DFT results

With DFT (r2SCAN), we obtain for GaSb3As4 (No. 164) a lowest ω_opt(Γ) (< 0 if imaginary) of -115.5 cm^-1.
With DFT (r2SCAN), we obtain for chalcopyrite AgInS2 (I-42d) a lowest ω_opt(Γ) (< 0 if imaginary) of 31.74 cm^-1.
Calculations on ordered GaP0.25As0.25Sb0.5 (No. 25) (uniaxially strained by +1.5% along [010], zero transverse strain) with DFT (PBEsol) yield a lowest ω_opt(Γ) (< 0 if imaginary) of 54.75 cm^-1.
Calculations on KMg4Bi3 (No. 166) with PBEsol+D3 yield a lowest ω_opt(Γ) (< 0 if imaginary) of 39.20 cm^-1.
Calculations on Ba2Cu3S5 (Cmmm) with MACE-MPA-0 (machine-learned potential) yield a lowest ω_opt(Γ) (< 0 if imaginary) of 17.88 cm^-1.
Calculations on IrRh2Pt (No. 119) with SevenNet-l3i5 (machine-learned potential) yield a lowest ω_opt(Γ) (< 0 if imaginary) of 106.5 cm^-1.
With PET-OMAD-S (machine-learned potential), we obtain for rhombohedral barium bismuth oxide (shear strain of +3.38% between the [1-100] and [0001] directions) (remark: doubtful: the cells may differ in a second way, such as a distortion that only some of them made, so their differences needn't come from the stated change) a lowest ω_opt(Γ) (< 0 if imaginary) of 51.27 cm^-1.
Calculations on Ag2CuAl (No. 44) with DFT (PBEsol) yield a lowest ω_opt(Γ) (< 0 if imaginary) of 59.08 cm^-1.
With SevenNet-0 (machine-learned potential), we obtain for AlCu (No. 191) (uniaxial [1-100] strain of -2.4%) a lowest ω_opt(Γ) (< 0 if imaginary) of -98.76 cm^-1.
Calculations on Hg4S3Te (Amm2) with Stillinger-Weber (force field) yield a lowest ω_opt(Γ) (< 0 if imaginary) of 45.47 cm^-1.
Calculations on epsilon-tantalum(III) nitride (No. 189) (under biaxial strain of -0.8% in the (0001) plane) with DFT (PBEsol) yield a lowest ω_opt(Γ) (< 0 if imaginary) of 149.4 cm^-1.
Calculations on Ba2SrAs2 (P-3m1) with PET-OMat-S+D3(BJ) (machine-learned potential) yield a lowest ω_opt(Γ) (< 0 if imaginary) of 66.53 cm^-1.
With r2SCAN+rVV10, we obtain for ordered W0.75Mo0.25Se2 (No. 187) a lowest ω_opt(Γ) (< 0 if imaginary) of 15.27 cm^-1.
With PET-MAD-S 1.6 (machine-learned potential), we obtain for Zn4Hg2Se4TeS (Cm) a lowest ω_opt(Γ) (< 0 if imaginary) of 21.84 cm^-1.
Calculations on Ga4AsBi3 (No. 121) (lattice fixed to that of Ga4AsSb3) with DFT (PBEsol) yield a lowest ω_opt(Γ) (< 0 if imaginary) of 21.70 cm^-1.
Calculations on NaTlS (P3m1) with DFT (r2SCAN) yield a lowest ω_opt(Γ) (< 0 if imaginary) of 99.86 cm^-1, a direction-averaged optical dielectric constant of 5.723, a n_avg (long-wavelength limit, mean over directions) of 2.392 and a Δn (ne − no) of -0.197.